Formula; Space group; Functional; Result
Ru5 Ta6 W1; Immm; r²SCAN; ρλ along the worst axis 14.9 ×10⁻¹⁶ Ω m²
Cu2 Se1; C2/m; r2SCAN+rVV10; ρλ along the worst axis 104 ×10⁻¹⁶ Ω m²
Cu2 La1 Y1; Amm2; r²SCAN; ρλ along the worst axis 21.7 ×10⁻¹⁶ Ω m²
Fe1 Pt6 Rh1; P4/mmm; r²SCAN; "ρλ along the worst axis 7.78 ×10⁻¹⁶ Ω m²; current spin polarisation P 24 %"